Simulation summary

orthorhombic Au2Ge4La3Rh2 (No. 71) was studied in r²SCAN, where its density ρ equals 9.21 g/cc.

Within r²SCAN, orthorhombic CaO3Ti is found to have a density ρ of 4.05 g/cc, an energy relative to competing phases of -32 meV per atom and an E_coh of 6.51 eV atom⁻¹. As measured, CaO3Ti (Pnma) has a density of 4.01 g/cm³ (perovskite, from specific gravity).